Computed values

We ran r²SCAN+U on FeSbO4 (space group I-4m2) and found that its mean net atomic charge of Fe from Bader analysis is 1.95 e, its mean net atomic charge of Sb from Bader analysis is 3.13 e and its mean net atomic charge of O from Bader analysis is -1.27 e.
When Sr3RhO6 (space group C2/m) is calculated with r²SCAN, the mean net atomic charge of Sr from Bader analysis is 1.61 e, the mean net atomic charge of Rh from Bader analysis is 2.04 e and the mean net atomic charge of O from Bader analysis is -1.14 e.
When BaZrP (space group P4/nmm) is calculated with r²SCAN+rVV10, the mean net atomic charge of Ba from Bader analysis is 0.97 e, the mean net atomic charge of Zr from Bader analysis is 1.02 e and the mean net atomic charge of P from Bader analysis is -1.99 e.
We ran r²SCAN on Ra2Fe2OSe2F2 (space group I4/mmm) and found that its mean net atomic charge of Ra from Bader analysis is 1.62 e, its mean net atomic charge of Fe from Bader analysis is 1.15 e, its mean net atomic charge of O from Bader analysis is -1.35 e, its mean net atomic charge of Se from Bader analysis is -1.22 e and its mean net atomic charge of F from Bader analysis is -0.87 e.
We ran r²SCAN on SrNi2Ga2 (space group Fddd) and found that its mean net atomic charge of Sr from Bader analysis is 1.40 e, its mean net atomic charge of Ni from Bader analysis is -0.57 e and its mean net atomic charge of Ga from Bader analysis is -0.14 e.
When BaCaGaGeN (space group P2_1/m) is calculated with r²SCAN, the mean net atomic charge of Ba from Bader analysis is 1.30 e, the mean net atomic charge of Ca from Bader analysis is 1.45 e, the mean net atomic charge of Ga from Bader analysis is 0.33 e, the mean net atomic charge of Ge from Bader analysis is -1.31 e and the mean net atomic charge of N from Bader analysis is -1.77 e.
When Rb3SrHg2Cl9 (space group P-3m1) is calculated with r²SCAN+rVV10, the mean net atomic charge of Rb from Bader analysis is 0.90 e, the mean net atomic charge of Sr from Bader analysis is 1.60 e, the mean net atomic charge of Hg from Bader analysis is 0.97 e and the mean net atomic charge of Cl from Bader analysis is -0.69 e.
We ran r²SCAN on SrMg3Sn2 (space group C2/m) and found that its mean net atomic charge of Sr from Bader analysis is 1.41 e, its mean net atomic charge of Mg from Bader analysis is 1.29 e and its mean net atomic charge of Sn from Bader analysis is -2.63 e.
We ran r²SCAN on Hf4NiCuAs2 (space group Pm) and found that its mean net atomic charge of Hf from Bader analysis is 1.48 e, its mean net atomic charge of Ni from Bader analysis is -1.47 e, its mean net atomic charge of Cu from Bader analysis is -1.30 e and its mean net atomic charge of As from Bader analysis is -1.57 e.
When NH3SO3 (space group Pbca) is calculated with r²SCAN+rVV10, the mean net atomic charge of N from Bader analysis is -1.19 e, the mean net atomic charge of H from Bader analysis is 0.52 e, the mean net atomic charge of S from Bader analysis is 3.80 e and the mean net atomic charge of O from Bader analysis is -1.39 e.
When Mg2ZnMoO6 (space group R3) is calculated with r²SCAN, the mean net atomic charge of Mg from Bader analysis is 1.77 e, the mean net atomic charge of Zn from Bader analysis is 1.32 e, the mean net atomic charge of Mo from Bader analysis is 2.84 e and the mean net atomic charge of O from Bader analysis is -1.28 e.
We ran r²SCAN on CsCo2Se2 (space group I4/mmm) and found that its mean net atomic charge of Cs from Bader analysis is 0.77 e, its mean net atomic charge of Co from Bader analysis is 0.56 e and its mean net atomic charge of Se from Bader analysis is -0.94 e.
We ran r²SCAN on La2PdPt4Sn3 (space group P-4m2) and found that its mean net atomic charge of La from Bader analysis is 1.68 e, its mean net atomic charge of Pd from Bader analysis is -0.37 e, its mean net atomic charge of Pt from Bader analysis is -1.14 e and its mean net atomic charge of Sn from Bader analysis is 0.52 e.
When TbNi2P2 (space group I4/mmm) is calculated with r²SCAN, the mean net atomic charge of Tb from Bader analysis is 1.63 e, the mean net atomic charge of Ni from Bader analysis is -0.04 e and the mean net atomic charge of P from Bader analysis is -0.78 e.
We ran r²SCAN on TiRh5Si (space group P4/mmm) and found that its mean net atomic charge of Ti from Bader analysis is 1.56 e, its mean net atomic charge of Rh from Bader analysis is -0.51 e and its mean net atomic charge of Si from Bader analysis is 0.98 e.
We ran r²SCAN on Zr6RhAl2 (space group P-62m) and found that its mean net atomic charge of Zr from Bader analysis is 0.87 e, its mean net atomic charge of Rh from Bader analysis is -2.27 e and its mean net atomic charge of Al from Bader analysis is -1.47 e.
When MgPt6Al5 (space group C2/m) is calculated with r²SCAN, the mean net atomic charge of Mg from Bader analysis is 1.64 e, the mean net atomic charge of Pt from Bader analysis is -2.03 e and the mean net atomic charge of Al from Bader analysis is 2.11 e.
When Ba7Ta3O15 (space group P1) is calculated with r²SCAN, the mean net atomic charge of Ba from Bader analysis is 1.58 e, the mean net atomic charge of Ta from Bader analysis is 2.91 e and the mean net atomic charge of O from Bader analysis is -1.32 e.
We ran r²SCAN on alpha-Tb2S3 and found that its mean net atomic charge of Tb from Bader analysis is 1.95 e and its mean net atomic charge of S from Bader analysis is -1.30 e.
We ran r²SCAN+rVV10 on InSiSe3 (space group P-31m) and found that its mean net atomic charge of In from Bader analysis is 1.20 e, its mean net atomic charge of Si from Bader analysis is 1.66 e and its mean net atomic charge of Se from Bader analysis is -0.95 e.
When NaPbYF6 (space group P4_2nm) is calculated with r²SCAN, the mean net atomic charge of Na from Bader analysis is 0.91 e, the mean net atomic charge of Pb from Bader analysis is 1.62 e, the mean net atomic charge of Y from Bader analysis is 2.39 e and the mean net atomic charge of F from Bader analysis is -0.82 e.
We ran r²SCAN on Ca2Au5Al3 (space group Cmc21) and found that its mean net atomic charge of Ca from Bader analysis is 1.41 e, its mean net atomic charge of Au from Bader analysis is -1.51 e and its mean net atomic charge of Al from Bader analysis is 1.58 e.
We ran r²SCAN+rVV10 on TlSrTeI (space group R3m) and found that its mean net atomic charge of Tl from Bader analysis is 0.48 e, its mean net atomic charge of Sr from Bader analysis is 1.49 e, its mean net atomic charge of Te from Bader analysis is -1.19 e and its mean net atomic charge of I from Bader analysis is -0.78 e.
When RuCuZn3 (space group Cmcm) is calculated with r²SCAN, the mean net atomic charge of Ru from Bader analysis is -0.56 e, the mean net atomic charge of Cu from Bader analysis is -0.06 e and the mean net atomic charge of Zn from Bader analysis is 0.21 e.